Simulation summary

HSE predicts that the magnesium mercury selenide MgHg2Se3 in Cc has a heat of formation of -0.67 eV atom⁻¹.
r²SCAN predicts that the tantalum silicide Ta8Si in I4/mmm has a heat of formation of -0.09 eV atom⁻¹.
r²SCAN predicts that Ir2CrGa in P4/mmm has a heat of formation of -0.37 eV atom⁻¹.
mBEEF predicts that the palladium gold antimonide Pd6AuSb2 in C2/m (remark: doubtful: it includes the strain energy of another functional's geometry) has a heat of formation of -0.40 eV atom⁻¹.
r²SCAN gives the silver aluminum oxide AgAl31O48 in R3 a heat of formation of -3.18 eV atom⁻¹.
r²SCAN gives intermetallic Mg4Pd2AgAu in R-3m a heat of formation of -0.56 eV atom⁻¹.
SevenNet-0 (machine-learned potential) gives intermetallic Fe5GaZn2 in P4/mmm a heat of formation of -0.09 eV atom⁻¹.
r²SCAN gives the magnesium zinc beryllium sulfide Mg4Zn11BeS16 in I-42m a heat of formation of -1.15 eV atom⁻¹.
r²SCAN+rVV10 predicts that NbSiSe3 in R-3 has a heat of formation of -0.65 eV atom⁻¹.
GGA-PBEsol gives the rubidium copper nickel chloride Rb2CuNiCl6 in P-3m1 (remark: doubtful) a heat of formation of -1.19 eV atom⁻¹.
SOGGA predicts that SrNiIn4 in Cmcm (remark: doubtful: it includes the strain energy of another functional's geometry) has a heat of formation of -0.34 eV atom⁻¹.
r²SCAN gives intermetallic SrScIn2 in P4/mmm a heat of formation of -0.51 eV atom⁻¹.